{"compound": "monoclinic ZrAuZn11", "space_group": "C2/m, no. 12", "method": "r2SCAN meta-GGA", "mean Bader basin volume (Zr) [Å³]": 16.7, "mean Bader basin volume (Au) [Å³]": 20.7, "mean Bader basin volume (Zn) [Å³]": 14.3}
{"compound": "rhombohedral La6RhIr2Pt", "space_group": "R3, no. 146", "method": "r2SCAN meta-GGA", "electrons per atom (filled shells, Ir 5d)": 8.0, "band centre from the Fermi level (filled shells, Ir 5d) [eV]": -2.70, "electrons per atom (filled shells, Pt 5d)": 8.9, "band centre from the Fermi level (filled shells, Pt 5d) [eV]": -3.78}
{"compound": "orthorhombic AuCu2Sn", "space_group": "Amm2, no. 38", "system": "Li_Cu (site 2 of 3), x_Li = 12.5%", "method": "r2SCAN meta-GGA", "lattice constant a [Å]": 4.356, "lattice constant b [Å]": 5.910, "lattice constant c [Å]": 9.976, "mean distance from the doped site to its 12 nearest neighbours [Å]": 2.799, "change in volume per atom [%]": 0.073}
{"compound": "monoclinic ordered Sr0.5Ca2.5Mn2GaO8", "space_group": "Pm, no. 6", "method": "r²SCAN+U", "states at the Fermi level per eV per atom of its element (Sr 4d)": 0.004, "states at the Fermi level per eV per atom of its element (Ca 3d)": 0.004, "states at the Fermi level per eV per atom of its element (Mn 3d)": 0.37, "states at the Fermi level per eV per atom of its element (Ga 4s)": 0.004, "states at the Fermi level per eV per atom of its element (Ga 4p)": 0.009, "states at the Fermi level per eV per atom of its element (O 2p)": 0.063}
{"compound": "tetragonal MnFeNi6", "space_group": "P4/mmm, no. 123", "method": "r2SCAN meta-GGA", "magnetisation [T]": 1.44, "spin polarisation at Fermi level [%]": -31}
{"compound": "orthorhombic vanadium oxytrifluoride (VOF3)", "space_group": "Cmc21, no. 36", "system": "2D slab, thickness of 2 layers", "method": "HSE06+D3", "cleavage energy [J/m2]": 0.20}
{"compound": "tetragonal ordered In0.5Al0.5P", "space_group": "I-42d, no. 122", "system": "positive charge carriers (holes)", "method": "r²SCAN + SOC", "Seebeck coefficient at 600 K (doping 1e+18 per cm³) [μV/K]": 662, "Seebeck coefficient at 600 K (doping 1e+19 per cm³) [μV/K]": 464, "Seebeck coefficient at 600 K (doping 1e+20 per cm³) [μV/K]": 272, "Seebeck coefficient at 600 K (doping 1e+21 per cm³) [μV/K]": 109}
{"compound": "orthorhombic Zr2S", "space_group": "Pnnm, no. 58", "system": "T = 600 K", "method": "r2SCAN meta-GGA", "remark": "metallic, and in good metals electrons carry most of the heat; by PBEsol, their part is 6.1 W/(m K) at 300 K; the lattice part leaves out scattering by electrons, so may be too high", "lattice thermal conductivity within one 100 nm grain (a) [W/(m K)]": 2.1, "lattice thermal conductivity within one 100 nm grain (b) [W/(m K)]": 1.9, "lattice thermal conductivity within one 100 nm grain (c) [W/(m K)]": 4.5}